HoVO3 (Pnma) (at 300 K) was studied in r2SCAN+U, where its lattice thermal conductivity equals 6.6 W/(m K), its isotopically pure lattice thermal conductivity equals 6.7 W/(m K), its lattice thermal conductivity in 100 nm grains equals 4.2 W/(m K), its lattice thermal diffusivity equals 2.3 mm²/s, its isochoric heat capacity equals 2.92 MJ/(m³ K) and its heat capacity weighted anharmonic linewidth percent of frequency equals 1.9.
Within r²SCAN, rhombohedral SrRuF₆ (strontium ruthenium fluoride) (R3̄m) is found to have a distance to the next valence band of its spin of 0.72 eV.
Within r²SCAN, Ag3Zn2 (Fdd2) is found to have a formation energy of -0.02 eV per atom.
Within r²SCAN, monoclinic CuPtTeO₆ (C2/c) (at 600 K) is found to have a lattice thermal conductivity within one 100 nm grain (a) of 4.4 W/(m K), a lattice thermal conductivity within one 100 nm grain (b) of 4.7 W/(m K) and a lattice thermal conductivity within one 100 nm grain (c) of 2.1 W/(m K).